Crystal  Symmetry  Theory  Unit cell volume [Å³]  Number of formula units Z
TiNbC2  P4/mmm  DFT (PBE)  42.97  1